First-principles data

With DFT (PBE), we obtain for trigonal Ca7Ni11In2 (space group P-3m1, trigonal) a density of 5.42 g/cm³, an energy above competing phases of 61 meV/atom, a cohesive energy of 3.70 eV/atom and a states at Fermi level of 1.02 per eV per atom.
Calculations on orthorhombic RuRhAs2 (space group Pmn21, orthorhombic) with linear response in r2SCAN yield an electron-phonon coupling λ of 0.50.
With r2SCAN+rVV10, we obtain for HgZn2F6 (space group Pnma) a net magnetic moment of 0.00 μB per atom.
Calculations on BiI2Cl (space group Immm) with HSE06 hybrid DFT yield a computed least direct gap of 2.28 eV.
With DFT (PBEsol), we obtain for trigonal InAlPAs (space group P3m1, trigonal) (+2.4% biaxial strain in the (0001) plane) a strain normal to the (0001) plane of -1.179 %.
Calculations on LuAg2 (space group I4/mmm) with r2SCAN meta-GGA yield a shear modulus of 38 GPa and a Young's modulus of 101 GPa.
Calculations on β-gallium(III) selenide (space group Cc, monoclinic) with HSE06 hybrid DFT yield a computed least direct gap of 1.94 eV. In experiments on it, the band gap is 1.98 eV (β, 300 K, electrical).
With DFT (PBEsol), we obtain for Chevrel-phase NaMo6Se8 a formation energy of -0.62 eV per atom.